| formula | symmetry | experiment | functional | remark | result |
|---|---|---|---|---|---|
| Tl$_{3}$NpSb$_{2}$Se$_{6}$ | #12 | - | r2SCAN+rVV10 | - | energy above hull 8 meV/atom; cohesive energy 3.52 eV/atom; density 7.50 g/cm³; formation energy with spin-orbit coupling -0.654 eV/atom |
| K3ScCl6 | R-3 | - | r2SCAN+rVV10 | - | energy above hull 34 meV/atom; cohesive energy 3.89 eV/atom; density 2.00 g/cm³ |
| C$_{16}$H$_{19}$OP | #7 | - | r2SCAN+rVV10 | - | energy above hull 111 meV/atom; cohesive energy 4.85 eV/atom; density 1.28 g/cm³ |
| sodium praseodymium erbium selenide Na$_{2}$PrErSe$_{4}$ | #10 | - | r2SCAN+rVV10 | 4f levels left out | energy above hull 11 meV/atom; density 5.36 g/cm³ |
| Se (selenium) | #12 | Se (P3121): cohesive energy 237 kJ/mol, or 2.46 eV per atom (0 K); Se (grey, P3121): density 4810 kg/m³, or 4.81 g/cm³ | r2SCAN+rVV10 | - | energy above hull 86 meV/atom; cohesive energy 2.62 eV/atom; density 5.15 g/cm³ |
| Na$_{3}$Cr(BO$_{3}$)(PO$_{4}$) | #11 | - | r2SCAN+U | - | energy above hull 17 meV/atom; density 3.08 g/cm³ |
| silver manganese bromide AgMn$_{5}$Br$_{12}$ | #12 | - | r2SCAN+U+rVV10 | - | energy above hull 11 meV/atom; density 4.60 g/cm³ |
| TiP$_{2}$S$_{6}$ | #43 | - | r2SCAN+rVV10 | - | energy above hull 0.0 meV/atom; cohesive energy 4.07 eV/atom; density 2.25 g/cm³ |
| cesium calcium cerium selenide Cs$_{2}$CaCe$_{2}$Se$_{6}$ | #12 | - | r2SCAN+rVV10 | - | energy above hull 46 meV/atom; cohesive energy 4.48 eV/atom; density 4.48 g/cm³ |
| C$_{15}$H$_{10}$ClFO | #2 | - | r2SCAN+rVV10 | - | energy above hull 231 meV/atom; cohesive energy 5.28 eV/atom; density 1.54 g/cm³ |
| rubidium strontium tungsten oxide Rb$_{2}$Sr$_{2}$WO$_{6}$ | #12 | - | DFT (r2SCAN) | - | energy above hull 63 meV/atom; cohesive energy 5.26 eV/atom; density 5.07 g/cm³; formation energy with spin-orbit coupling -2.519 eV/atom |
| Sr$_{2}$Cu$_{2}$CoAlO$_{7}$ | #46 | - | r2SCAN+U | One compound that might be among its lowest competing phases, Cu5Co19O32 (structure by analogy, space group R3m, with 56 atoms in its primitive cell), went uncalculated, so the energy above the hull may be too low | energy above hull 87 meV/atom |
| bismuth platinum fluoride BiPtF$_{7}$ | #14 | - | DFT (r2SCAN) | - | energy above hull 0.0 meV/atom; cohesive energy 3.59 eV/atom; density 6.69 g/cm³; formation energy with spin-orbit coupling -1.974 eV/atom |
| calcium cobalt aluminum oxide Ca$_{3}$CoAl$_{4}$O$_{10}$ | #29 | - | r2SCAN+U | - | energy above hull 10 meV/atom; density 3.23 g/cm³ |
| Ba3Zr2Se7 | I4/mmm | - | r2SCAN+rVV10 | - | energy above hull 55 meV/atom; cohesive energy 5.11 eV/atom; density 5.27 g/cm³ |
| Ca2Fe2Si5O14(OH) | P-1 | density 3.36 g/cm³ (babingtonite) | r2SCAN+U | - | energy above hull 1 meV/atom; density 3.38 g/cm³ |
| ZnO (zinc oxide) | - | cohesive energy 173.8 kcal/mol, density 5.66 g/cm³ (hexagonal) | DFT (r2SCAN) | - | energy above hull 0.0 meV/atom; cohesive energy 3.79 eV/atom; density 5.72 g/cm³ |
| GeAs$_{2}$Te$_{4}$ | #62 | GeAs2Te4 (trigonal, R-3m): density 6.26 g/cm³ (X-ray density) | r2SCAN+rVV10 | - | energy above hull 29 meV/atom; cohesive energy 2.88 eV/atom; density 5.95 g/cm³; formation energy with spin-orbit coupling 0.008 eV/atom |
| strontium manganese oxide SrMn$_{2}$O$_{4}$ | #59 | - | r2SCAN+U | - | energy above hull 9 meV/atom; density 4.66 g/cm³ |
| rubidium lanthanum protactinium selenide Rb$_{2}$La$_{2}$PaSe$_{6}$ | #12 | - | r2SCAN+rVV10 | - | energy above hull 33 meV/atom; cohesive energy 4.96 eV/atom; density 4.88 g/cm³; formation energy with spin-orbit coupling -1.947 eV/atom |
| Ba2CoWO6 | Fm-3m | - | r2SCAN+U | - | energy above hull 0.0 meV/atom; density 7.59 g/cm³ |
| Li2TlRhF6 | C2/c | - | DFT (r2SCAN) | - | energy above hull 41 meV/atom; cohesive energy 3.98 eV/atom; density 5.40 g/cm³; formation energy with spin-orbit coupling -2.363 eV/atom |
| potassium yttrium mercury chloride KYHgCl$_{6}$ | #163 | - | r2SCAN+rVV10 | - | energy above hull 42 meV/atom; cohesive energy 3.53 eV/atom; density 3.33 g/cm³; formation energy with spin-orbit coupling -1.980 eV/atom |
| thallium plutonium chloride TlPuCl$_{6}$ | #148 | - | r2SCAN+rVV10 | - | energy above hull 102 meV/atom; cohesive energy 3.38 eV/atom; density 4.50 g/cm³; formation energy with spin-orbit coupling -1.651 eV/atom |